- PbMgO2 (space group Pnma), at 8 GPa: vdW-DF3-opt2 volume 13 Å³ per atom
- Ru3ZnSiGe (space group I4/mmm): HSE06 volume 13 Å³ per atom
- orthorhombic triiron boride: r²SCAN volume 10 Å³ per atom
- PbAuO2 (space group P-1): r²SCAN volume 17 Å³ per atom